DFT results

We ran HSE06+D3 on C5N4 (space group R3c) (+3% (11-20) biaxial strain) and found that its calculated band gap is 7.74 eV.

When Zr2Pt9Sb (space group P4/mmm) is calculated with r2SCAN, the volume is 16.4 Å³ per atom.

When RbRhO2 (space group R-3m) is calculated with PBEsol+DMFT, the largest lasting moment of a d shell in the paramagnet is 0.006 μB and the largest instantaneous moment of a d shell is 1.024 μB.

When Ti3Mo4 (space group I4/mmm) (+1.6% (001) biaxial strain) is calculated with HSE06, the calculated band gap is 0.00 eV.

We ran r2SCAN on Zr3Se4 (space group Cmmm) and found that its electrons per atom (filled shells, Zr 4d) is 3.1, its band centre from the Fermi level (filled shells, Zr 4d) is -3.50 eV, its electrons per atom (filled shells, Se 4p) is 4.5 and its band centre from the Fermi level (filled shells, Se 4p) is -4.71 eV.

When the ZnSnSbP (010) surface (space group Cc) (terminated by SnSb over P) is calculated with r²SCAN+rVV10, the outer atoms move out from slab middle (Sn) is -0.48 Å and the outer atoms move out from slab middle (Sb) is 0.18 Å.

We ran r2SCAN on Li3Bi2NpSe6 (space group C2/m) and found that its mean Bader basin volume (Li) is 4.2 Å³, its mean Bader basin volume (Bi) is 23.2 Å³, its mean Bader basin volume (Np) is 22.0 Å³ and its mean Bader basin volume (Se) is 35.5 Å³.

When BaZn2In2 (space group I4/mmm) is calculated with r2SCAN, the interband ε2 (0.5 eV) is 27, the interband ε2 (0.75 eV) is 21, the interband ε2 (1 eV) is 21, the interband ε2 (1.25 eV) is 21, the interband ε2 (1.5 eV) is 24 and the interband ε2 (2 eV) is 16.

When R-3m Cs2O(0001) on P63/mmc InGaO3(0001) is calculated with r²SCAN+rVV10, the work of separation is 0.604 J/m², the shortest distance across is 2.90 Å and the interface dipole is -2.29 eV.

We ran r2SCAN on AgInSn2 (space group R3m) and found that its electrons per atom (filled shells, Ag 4d) is 9.8, its band centre from the Fermi level (filled shells, Ag 4d) is -5.22 eV, its electrons per atom (filled shells, In 5s) is 1.3, its band centre from the Fermi level (filled shells, In 5s) is -5.16 eV, its electrons per atom (filled shells, In 5p) is 1.8 and its band centre from the Fermi level (filled shells, In 5p) is -3.84 eV.

When K2SnSe3 (space group P-1) is calculated with HSE06, the calculated widest gap near the Fermi level is 2.671 eV and the calculated gap between filled and empty levels is 2.671 eV.

When TlPdNpTe3 (space group P2_1/m) is calculated with r²SCAN+rVV10, the net moment is 0.00 μB per atom.

We ran HSE06 on layered Li2MnO3 and found that its electronic permittivity is 4.78, its refractive index is 2.19, its birefringence is 0.420, its reflectance below the gap is 0.139 and its electronic polarisability is 6.57 Å³ per formula unit.

We ran HSE06 on the (100) surface of HfNb2Si2 (space group P4/mbm) (13.6 Å film) (remark: doubtful: it includes the strain energy of another functional's geometry) and found that its surface energy is 2.89 J/m².

We ran PBEsol on CaRu2As2 (space group I4/mmm) and found that its resistivity at 300 K is 20.0 μΩ cm.

When Rb2Cu9CdV6O26 (space group Pm) is calculated with Boltzmann equation in r²SCAN+U, the share of the lattice thermal conductivity that is tunnelling between modes at 300 K by the Boltzmann equation in r2SCAN+U is 58.54 % and the mean width of the phonons, as a share of their frequency, in r2SCAN+U at 300 K is 7.8 %.

We ran r2SCAN on Sc2CH2 (space group P-3m1) and found that its daylight through a 10 nm film is 33 %, its width of hyperbolic range is 0.00 eV and its mean interband ε2 from 800 to 2500 nm is 1.7.

When YNiIr2Si2 (space group Imma) is calculated with r2SCAN, the mean Bader charge (Y) is 1.82 e, the mean Bader charge (Ni) is -0.35 e, the mean Bader charge (Ir) is -1.53 e and the mean Bader charge (Si) is 0.79 e.

We ran r2SCAN on NaAcO2 (space group I4_1/amd) and found that its volume is 18.3 Å³ per atom.

We ran Boltzmann equation in r²SCAN+U on TlCuO (space group C2/c) (temperature: 300) and found that its mean lattice thermal conductivity in r2SCAN+U at 300 K is 0.52 W/(m K), its lattice thermal conductivity in its worst direction at 300 K by the Boltzmann equation in r2SCAN+U is 0.40 W/(m K), its ratio of the best direction's lattice thermal conductivity to the worst's at 300 K by the Boltzmann equation in r2SCAN+U is 1.57, its mean width of the phonons, as a share of their frequency, at 300 K by the Boltzmann equation in r2SCAN+U is 7.30 % and its share of the lattice thermal conductivity that is tunnelling between modes at 300 K by the Boltzmann equation in r2SCAN+U is 41.00 %.

We ran r2SCAN on niobium metal (space group Fddd) and found that its lowest optical phonon at the zone centre (negative if imaginary) is 12.97 cm⁻¹.

We ran r2SCAN on MgV2TcO6 (space group R3) and found that its energy of formation is -2.41 eV per atom.

When the Pt3Sn/3C-SiC(100) contact is calculated with r2SCAN, the interface energy is 0.57 J/m².

We ran HSE06 on Bi6Zn3Fe4O24 (space group P-1) and found that its calculated band gap is 1.00 eV.

We ran r2SCAN on Mg2TiIr3 (space group Cmmm) and found that its unscreened plasma energy of free electrons is 5.60 eV, its least unscreened plasma energy over polarisations is 5.33 eV, its lowest plasmon is 16.81 eV, its sunlight absorbed by an opaque piece is 43 %, its daylight through a 10 nm film is 24 % and its width of hyperbolic range is 0.00 eV.

We ran HSE06 on a pair made of carbon on the nitrogen site and magnesium on the silicon site in beta-trisilicon tetranitride (remark: C_N–Mg_Si can rearrange into a lower defect) and found that its transition level above valence band (+2/+1) is 0.29 eV, its transition level below conduction band (+2/+1) is 5.48 eV, its transition level above valence band (+1/0) is 0.61 eV, its transition level below conduction band (+1/0) is 5.16 eV, its transition level above valence band (0/-1) is 1.59 eV and its transition level below conduction band (0/-1) is 4.18 eV.

We ran r2SCAN on Ca2CmNbO6 (space group Pc) and found that its mean Bader charge (Ca) is 1.59 e, its mean Bader charge (Cm) is 2.10 e, its mean Bader charge (Nb) is 2.86 e and its mean Bader charge (O) is -1.35 e.

We ran r²SCAN with HSE06 band edges on the barium vacancy in Ruddlesden–Popper Ba3Sn2O7 (atomic position 4e: 0, 0, 0.19) (remark: further charges may be stable) and found that its unpaired electrons (charge +2) is 0.00, its unpaired electrons (charge -1) is 1 and its unpaired electrons (charge -2) is 0.00.

When the neutral phosphorus vacancy (site 3 of 3) in Tc2P3 (space group C2/m) (30 atoms per supercell) is calculated with HSE06, the density of states within about 0.4 eV of the Fermi level is 0.283 states/eV per atom.

We ran r2SCAN on Pr2MoC2 (space group P4_2/mnm) and found that its electron phonon coupling lambda is 0.50, its three lowest branches share of lambda is 9 %, its superconducting temperature without 4f moments is 1.7 K, its superconducting temperature anisotropic without 4f moments is 2.1 K, its superconducting temperature by McMillan's formula without 4f moments is 2.2 K and its superconducting temperature by Allen and Dynes formula without 4f moments is 2.2 K.

When the interface of InGaSb (In content 75%) with InAlSb (In content 93.75%), strained to In0.9375Al0.0625Sb (001) is calculated with HSE06+SOC (remark: a layer has next to no gap), the electron barrier from the first layer into the second is 0.166 eV, the hole barrier from the first layer into the second is 0.075 eV, the calculated first layer's gap is -0.048 eV and the calculated second layer's gap is 0.193 eV.

We ran r²SCAN+rVV10 on CdSbAs (space group I2_12_12_1) and found that its energy of formation is -0.09 eV per atom.